Computed values

r2SCAN+rVV10 gives tetragonal CrMnAsF in P4/nmm a cell volume of 342.2 Å³ and a number of atoms in the cell of 24.
HSE06 hybrid DFT predicts that Ca3Al2Si3O12 in Ia-3d has a cell volume of 1664 Å³ and a number of formula units Z of 8.
GGA-PBEsol gives monoclinic MgLu₂TiO₆ in P2₁/c a cell volume (Z = 2) of 217.0 Å³ and a volume per atom of 10.85 Å³.
GGA-PBEsol gives orthorhombic Zn₃Al₂Ge₃N₈ in Cmm2 a cell volume (32 atoms) of 361.4 Å³.
r2SCAN meta-GGA gives tetragonal MnSn₂ (manganese distannide) in I4/mcm a cell volume (24 atoms) of 519.8 Å³.
PBE+U gives orthorhombic GdRuC₄ in Pbam a cell volume (24 atoms) of 261.8 Å³ and a volume per atom of 10.91 Å³.
MACE-MPA-0 (machine-learned potential) predicts that monoclinic TaVH in Cm has a cell volume (6 atoms) of 68.79 Å³ and a volume per atom of 11.46 Å³.
rVV10 gives WTe2 in P-6m2 a cell volume (3 atoms) of 86.74 Å³ and a volume per atom of 28.91 Å³.